First-principles data

At the r2SCAN, from the Fermi surface level, AuGe5Te4 (R-3m) shows a mean free-carrier plasma frequency ω_pl of 4.88 eV. At the r2SCAN+rVV10, from the Fermi surface level, BiIn2Te3 (P-3m1) shows a mean free-carrier plasma frequency ω_pl of 4.16 eV. According to r2SCAN, from the Fermi surface, hexagonal FeGe (P6/mmm) has a mean free-carrier plasma frequency ω_pl of 2.79 eV. According to r2SCAN, from the Fermi surface, Zr2ZnN (P63/mmc) has a mean free-carrier plasma frequency ω_pl of 3.76 eV. At the r2SCAN, from the Fermi surface level, Ti3Co4Ga (R-3m) shows a mean free-carrier plasma frequency ω_pl of 2.38 eV.